First-principles data

Na3LaAc2S6 in C2/m / r2SCAN+rVV10 / mean Bader basin volume (Na) 9.9 Å³ / mean Bader basin volume (La) 21.4 Å³ / mean Bader basin volume (Ac) 24.5 Å³ / mean Bader basin volume (S) 36.1 Å³
Ta8Ir in I4/mmm / r2SCAN meta-GGA / mean Bader basin volume (Ta) 16.9 Å³ / mean Bader basin volume (Ir) 22.0 Å³